Computed values

Zn2Ni3O8 [P63mc, #186] by r2SCAN+U → electric field gradient (EFG) V_zz at nickel nuclei 6.38 ×10²¹ V/m², quadrupole asymmetry parameter for nickel 0.23, modulus of the nickel nuclear quadrupole coupling e²Qq/h 25.0 MHz, highest ν_NQR(Ni) 12.6 MHz
RbHgI3·H2O [Cc] by r2SCAN+rVV10 → electric field gradient (EFG) V_zz at rubidium nuclei -4.76 ×10²¹ V/m², quadrupole asymmetry parameter for rubidium 0.73, modulus of the rubidium nuclear quadrupole coupling e²Qq/h 15.4 MHz, highest ν_NQR(Rb) 8.35 MHz, electric field gradient (EFG) V_zz at oxygen nuclei -15.4 ×10²¹ V/m², quadrupole asymmetry parameter for oxygen 0.79
Ag2PbCl6 [C2/c] by r2SCAN+rVV10 → electric field gradient (EFG) V_zz at silver nuclei 6.50 ×10²¹ V/m², quadrupole asymmetry parameter for silver 0.06, electric field gradient (EFG) V_zz at lead nuclei -13.3 ×10²¹ V/m², quadrupole asymmetry parameter for lead 0.52
ScAg2Al [P63/mmc, #194] by r2SCAN meta-GGA → electric field gradient (EFG) V_zz at aluminum nuclei 3.47 ×10²¹ V/m², quadrupole asymmetry parameter for aluminum 0.00, modulus of the aluminum nuclear quadrupole coupling e²Qq/h 12.3 MHz, highest ν_NQR(Al) 3.70 MHz
Ba6As3O2 [I4/mmm, #139] by r2SCAN+rVV10 → electric field gradient (EFG) V_zz at oxygen nuclei 0.32 ×10²¹ V/m², quadrupole asymmetry parameter for oxygen 0.00, modulus of the oxygen nuclear quadrupole coupling e²Qq/h 0.197 MHz, highest ν_NQR(O) 0.059 MHz
CsThBr5 [C2/c] by r2SCAN+rVV10 → electric field gradient (EFG) V_zz at cesium nuclei -3.41 ×10²¹ V/m², quadrupole asymmetry parameter for cesium 0.49, modulus of the cesium nuclear quadrupole coupling e²Qq/h 0.283 MHz, highest ν_NQR(Cs) 0.059 MHz, electric field gradient (EFG) V_zz at thorium nuclei 43.7 ×10²¹ V/m², quadrupole asymmetry parameter for thorium 0.31
MgV2Pd8 [C2/m, #12] by r2SCAN meta-GGA → electric field gradient (EFG) V_zz at magnesium nuclei -0.51 ×10²¹ V/m², quadrupole asymmetry parameter for magnesium 0.43, modulus of the magnesium nuclear quadrupole coupling e²Qq/h 2.47 MHz, highest ν_NQR(Mg) 0.716 MHz, electric field gradient (EFG) V_zz at vanadium nuclei 1.48 ×10²¹ V/m², quadrupole asymmetry parameter for vanadium 0.31
gallium albite (NaGaSi3O8) by r2SCAN meta-GGA → electric field gradient (EFG) V_zz at sodium nuclei 1.21 ×10²¹ V/m², quadrupole asymmetry parameter for sodium 0.67, modulus of the sodium nuclear quadrupole coupling e²Qq/h 3.04 MHz, highest ν_NQR(Na) 1.63 MHz, electric field gradient (EFG) V_zz at gallium nuclei -2.94 ×10²¹ V/m², quadrupole asymmetry parameter for gallium 0.96
BaMg2In2 [P4/nmm, #129] by r2SCAN meta-GGA → electric field gradient (EFG) V_zz at barium nuclei 3.24 ×10²¹ V/m², quadrupole asymmetry parameter for barium 0.00, modulus of the barium nuclear quadrupole coupling e²Qq/h 18.5 MHz, highest ν_NQR(Ba) 9.25 MHz
C12H13ClN2O4 [P21] by r2SCAN+rVV10 → electric field gradient (EFG) V_zz at chlorine nuclei 34.3 ×10²¹ V/m², quadrupole asymmetry parameter for chlorine 0.08, modulus of the chlorine nuclear quadrupole coupling e²Qq/h 67.7 MHz, highest ν_NQR(Cl) 33.9 MHz
Zr3Ir2PdIn2Al [Amm2, #38] by r2SCAN meta-GGA → electric field gradient (EFG) V_zz at palladium nuclei 8.18 ×10²¹ V/m², quadrupole asymmetry parameter for palladium 0.07, modulus of the palladium nuclear quadrupole coupling e²Qq/h 131 MHz, highest ν_NQR(Pd) 39.1 MHz, electric field gradient (EFG) V_zz at indium nuclei 9.17 ×10²¹ V/m², quadrupole asymmetry parameter for indium 0.40
La2Rh3IrGa4 [P-4m2, #115] by r2SCAN meta-GGA → electric field gradient (EFG) V_zz at lanthanum nuclei 1.96 ×10²¹ V/m², modulus of the lanthanum nuclear quadrupole coupling e²Qq/h 9.77 MHz, highest ν_NQR(La) 2.09 MHz